| Compound | Symmetry | Method | Result |
|---|---|---|---|
| CoMnS2 | P-4m2, #115 | rev-vdW-DF2 | cell volume V 64.22 Å³; number of atoms in the cell 4 |
| Co | R-3m | MEAM (force field) | cell volume V (hexagonal axes, 39 atoms) 443.5 Å³ |